DFT results

We ran r²SCAN on B2 RhZn and found that its superconducting temperature at other mu star (0.10) is 0.00 K and its superconducting temperature at other mu star (0.16) is 0.00 K.